Computed values

AlMoO$_4$ [Cmmm, no. 65]; r2SCAN+U; maximum local moment m$_{max}$ 0.52 μ_B; saturation magnetisation μ_0M_s 0.00 T; E(lowest non-FM order) − E(FM) -46 meV per magnetic atom
Bi$_2$OS$_2$ [P4/nmm, no. 129]; r2SCAN+rVV10; K$_0$ 72 GPa
HfNi$_4$ [P4/mmm, no. 123]; r2SCAN meta-GGA; net spin moment with SOC 0.76 μB per formula unit
Sn$_3$SeS$_5$ [R3, no. 146], uniaxial [11-20] strain of -0.75%; HSE06+D3(BJ); lowest q = 0 optical phonon frequency ν$_{opt}$ (minus sign if imaginary) 72.52 cm⁻¹
GeP$_3$ [R-3m, no. 166]; HSE06 + spin-orbit coupling; undoped electrical conductivity over relaxation time at 300 K 420 ×10¹⁸ per Ω m s; undoped electrical conductivity over relaxation time at 600 K 420 ×10¹⁸ per Ω m s; undoped electrical conductivity over relaxation time at 900 K 410 ×10¹⁸ per Ω m s
Sc3AuN [Imma, #74]; r2SCAN meta-GGA; per-atom electron population of the occupied Sc(3d) states 1.8; Sc 3d-band center vs. E$_F$ (occupied states) -2.07 eV; per-atom electron population of the occupied Au(5d) states 9.5; Au 5d-band center vs. E$_F$ (occupied states) -4.89 eV; per-atom electron population of the occupied N(2p) states 4.3; N 2p-band center vs. E$_F$ (occupied states) -3.98 eV
LiCdIn2 [P4/mmm]; r2SCAN meta-GGA; shear modulus of elasticity 16 GPa; Young's modulus E 43 GPa
Tl$_2$ReO$_6$ [P4$_2$/mnm, no. 136]; r2SCAN meta-GGA; maximum local moment m$_{max}$ 0.26 μ_B; saturation magnetisation μ_0M_s 0.00 T; abs(P(E$_F$)) 0.00 %; E(lowest non-FM order) − E(FM) -29 meV per magnetic atom
cubic CaO (100)/monoclinic In$_2$Ge$_2$O$_7$ (110) stack, fit 2; r2SCAN+rVV10; work of interfacial separation 1.30 J m⁻²; shortest nearest-neighbour distance across the interface 2.21 Å; interface dipole (ID) -2.46 eV
a-La$_2$O$_3$-Nb$_2$O$_5$-BaO (molar ratio 44.2:32.7:23); r2SCAN+rVV10 (remark: a learned potential made the glass; this method failed its lab check; its conductivities tend to be low); Allen–Feldman κ at 100 K 0.364 W/(m K); Allen–Feldman κ at 150 K 0.474 W/(m K); Allen–Feldman κ at 200 K 0.552 W/(m K); Allen–Feldman κ at 250 K 0.606 W/(m K); Allen–Feldman κ at 400 K 0.693 W/(m K); Allen–Feldman κ at 500 K 0.720 W/(m K)
Ti$_2$TaSn [Cmcm, no. 63]; r2SCAN meta-GGA; wavelength of the reflectance dip 420 nm; reflectance at the dip minimum 45 %
SrGeS$_2$ [Pm, no. 6]; r2SCAN meta-GGA; K$_0$ 48 GPa
tetragonal Sn (110)/B1 ThSe (100) stack; r2SCAN+rVV10; work of interfacial separation 1.33 J m⁻²; shortest nearest-neighbour distance across the interface 3.24 Å; work function of Sn minus that of ThSe 1.87 eV
Zr6IrBiSb [P-6]; PET-OMat-S (machine-learned potential); K$_0$ 109 GPa
CdBiI [P2$_1$/m, no. 11]; rVV10; lowest q = 0 optical phonon frequency ν$_{opt}$ (minus sign if imaginary) 22.67 cm⁻¹
Hf$_3$NbC$_4$ [R-3m, no. 166]; r2SCAN meta-GGA; wavelength of the reflectance dip 750 nm; reflectance at the dip minimum 37 %
C$_4$H$_6$N$_{14}$Ni [P-1, no. 2]; r2SCAN+rVV10 shifted to the HSE06 gap; E$_{onset}$ (direct absorption, α = 1/μm) 4.42 eV; computed excess of the optical onset over the energy gap 0.36 eV; E$_{onset}$ (direct absorption, α = 10/μm) 4.44 eV; absorption coefficient at 589 nm from direct transitions 0.00 per μm; ideal solar cell efficiency η (thickness L = 0.5 μm, direct absorption) 0.0 %
Cd$_{0.75}$Ag$_{0.25}$S [P6$_3$mc, no. 186], configurationally random alloy; r2SCAN+rVV10; formation enthalpy -0.51 eV atom⁻¹
a-Te$_{51}$Ge$_{34}$Sb$_{15}$; r2SCAN+rVV10 (remark: a learned potential made the glass; this method failed its lab check; its conductivities tend to be low); Allen–Feldman κ at 600 K 0.165 W/(m K)
LiEuP$_4$O$_{12}$ [C2/c, no. 15], at T = 600 K; r2SCAN meta-GGA; median heat-carrier MFP 12 nm; median speed of heat-carrying phonons 2.8 km/s; median relaxation time τ of the heat carriers 3.7 ps
Ba$_2$Mg(BO$_3$)$_2$ [R-3m, no. 166], $\mathrm{Al_{Mg}}$ defect; HSE06 hybrid DFT; trap level E$_t$ − E$_v$ (+/-) 4.96 eV; trap depth E$_c$ − E$_t$ (+/-) 1.65 eV
IrPdO$_2$ [R-3m, no. 166]; HSE06 hybrid DFT; computed band gap 0.00 eV
Rb$_3$YNp$_2$Se$_6$ [C2/m, no. 12]; r2SCAN+rVV10; total magnetic moment per atom 0.67 μB per atom
Sn4S2OSe3Te2 [Pm], +0.8% biaxial strain in the (001) plane; rev-vdW-DF2; volume 25.5 Å3/atom